Within r²SCAN+U fit to orders, mean field, orthorhombic TiYO3 (transition: Curie) is found to have a mean-field estimate of the Curie point from J_ij fitted to spin-configuration energies of 76 K.

Within r²SCAN fit to orders, mean field, AgCrSe2 (silver chromium diselenide) (space group R3m) (transition: Curie) is found to have a mean-field estimate of the Curie point from J_ij fitted to spin-configuration energies of 314 K.

FeCoTl2O6 (space group R3) (transition: Curie) was studied in r²SCAN+U fit to orders, where its mean-field estimate of the Curie point from J_ij fitted to spin-configuration energies equals 178 K, its Curie-Weiss temperature from energy mapping equals 178 K, its magnon bandwidth from energy mapping equals 37 meV and its spin stiffness D (fit to magnetic orderings) equals 99 meV Å².

Within r²SCAN+U fit to orders, FeCsO2 (space group Cc) (transition: Curie) is found to have a mean-field estimate of the Curie point from J_ij fitted to spin-configuration energies of 1385 K, a Curie-Weiss temperature from energy mapping of -1449 K and a magnon bandwidth from energy mapping of 147 meV.

Within r²SCAN+U fit to orders, mean field, Mn2VO7P (space group Cm) is found to have a mean-field estimate of the Curie point from J_ij fitted to spin-configuration energies of 70 K.

VAlLiO3 (space group C2) (transition: Curie) was studied in r²SCAN fit to orders, where its mean-field estimate of the Curie point from J_ij fitted to spin-configuration energies equals 1525 K, its Curie-Weiss temperature from energy mapping equals -1619 K and its magnon bandwidth from energy mapping equals 259 meV.